Simulation summary

* AsHfZr (Pnma): r2SCAN plasma frequency 2.91 eV, rms Fermi velocity 3.05 ×10⁵ m/s, resistivity times mean free path 19.0 ×10⁻¹⁶ Ω m², lowest plasma frequency 2.28 eV, highest plasma frequency 3.59 eV, resistivity times mean free path along best axis 12.6 ×10⁻¹⁶ Ω m²
* CuPt4 (I4/m): r2SCAN (remark: metallic, and in good metals electrons carry most of the heat) bulk over shear modulus 3.98, longitudinal sound speed 4.17 km/s, transverse sound speed 1.81 km/s, mean sound speed 2.04 km/s, Debye temperature 249 K, minimum lattice thermal conductivity 0.72 W/(m K)